Computed values

formula, space group, functional, real relative permittivity (n² − k²) at 633 nm, ε″(633 nm)
BaZnGa3, I-4m2, DFT (r2SCAN), 7.1, 26
BaAg6In12, R-3m, DFT (r2SCAN), -27, 16
MnFeAl, I4mm, DFT (r2SCAN), -2.1, 17
Ba2YCu3O7, Pmmm, DFT (r2SCAN), 2.0, 3.5
FeRh4PdGa2, P4/mmm, DFT (r2SCAN), 1.0, 28
NbV2Sn, P4/mmm, DFT (r2SCAN), 4.9, 32
SrCaAgZn, Amm2, DFT (r2SCAN), -9.4, 9.0
Sn4SbTe5, I4/m, r²SCAN+rVV10, -29, 34
Ag2Sb3Te3Se2, I4/mmm, r²SCAN+rVV10, -4.1, 15
HfTa5Nb4, P4/mmm, DFT (r2SCAN), -4.9, 10
Pd3AuB, C2/m, DFT (r2SCAN), -6.8, 14
CaZrBi, P4/nmm, r²SCAN+rVV10, 2.4, 9.9